Simulation summary

formula	symmetry	system	functional	remark	result
monoclinic RbBS₃	P2₁/c, monoclinic	F_{S}, Wyckoff 4e, x = 0.06, y = 0.7, z = 0.87	r2SCAN with HSE06 band edges	further charges may be stable	(1+/1-) level relative to the valence band maximum 1.32 eV; (1+/1-) level's depth below the conduction band minimum 2.15 eV
CuAuSe4	P21/m	Br on Se's site, site 2e at 0.65 0.25 0.07	HSE06	further charges may be stable	(1+/0) level relative to the valence band maximum 0.47 eV; (1+/0) level's depth below the conduction band minimum 0.02 eV
cubic ordered Hg₀.₂₅Cd₀.₇₅S	P4̄3m, cubic	Hg_{Cd}	DD-RSH-CAM	further charges may be stable	(2+/0) level relative to the valence band maximum 0.32 eV; (2+/0) level's depth below the conduction band minimum 1.79 eV
tetragonal BiOCl	P4/nmm, tetragonal	Pb_{Bi}	HSE06	further charges may be stable	(1+/1-) level relative to the valence band maximum 0.83 eV; (1+/1-) level's depth below the conduction band minimum 2.75 eV
4H-SiC	P6₃mc, hexagonal	Sc_{Si}-V_{C} complex	HSE06	-	(1+/0) level relative to the valence band maximum 1.53 eV; (1+/0) level's depth below the conduction band minimum 1.61 eV; (0/1-) level relative to the valence band maximum 2.03 eV; (0/1-) level's depth below the conduction band minimum 1.11 eV; (1-/2-) level relative to the valence band maximum 2.70 eV; (1-/2-) level's depth below the conduction band minimum 0.44 eV
hexagonal Sc₂O₂S	P6₃/mmc, hexagonal	N_{S}	HSE06	-	(0/1-) level relative to the valence band maximum 1.28 eV; (0/1-) level's depth below the conduction band minimum 1.91 eV
HfSiO4	I41/amd	La on Hf's site next to P on Si's site	PBE0	-	(1+/0) level relative to the valence band maximum 0.42 eV; (0/2-) level relative to the valence band maximum 6.33 eV
orthorhombic HfO₂	Pca2₁, orthorhombic	Ta_{Hf}-Zr_{Hf} complex	HSE06	some electrons of Ta_Hf–Zr_Hf(-4) may be the host's own	(3-/4-) level relative to the valence band maximum 5.48 eV; (3-/4-) level's depth below the conduction band minimum 0.60 eV
Au(SeO3)Cl	P-1	interstitial Cl	DD-RSH-CAM	-	(1+/0) level relative to the valence band maximum 2.29 eV; (1+/0) level's depth below the conduction band minimum 1.64 eV; (0/1-) level relative to the valence band maximum 3.49 eV; (0/1-) level's depth below the conduction band minimum 0.44 eV
pre-perovskite PbTiO₃	I4/m, tetragonal	Ti_{Pb}	DD-RSH-CAM	further charges may be stable	(2+/1+) level relative to the valence band maximum 2.59 eV
tetragonal ordered Mg₀.₅Cd₀.₅Se	P4̄m2, tetragonal	Se_{Cd}	r2SCAN+rVV10 with HSE06 band edges	-	(2+/1+) level relative to the valence band maximum 0.29 eV; (2+/1+) level's depth below the conduction band minimum 2.20 eV; (1+/0) level relative to the valence band maximum 0.73 eV; (1+/0) level's depth below the conduction band minimum 1.76 eV; (0/1-) level relative to the valence band maximum 1.97 eV; (0/1-) level's depth below the conduction band minimum 0.52 eV
Cu2HgIn2S5	Cm	In on Hg's site	r2SCAN with HSE06 band edges	-	(1+/0) level relative to the valence band maximum 0.74 eV; (1+/0) level's depth below the conduction band minimum 0.01 eV